Simulation summary

Al2C3Ti5 MAX phase, dilute limit of Si doping by GGA-PBEsol -> C-site substitutional solution enthalpy of Si 1.73 eV, C-site substitutional solution enthalpy of Si at solute saturation 3.23 eV, relaxation volume of Si on the C site 11.5 Å^3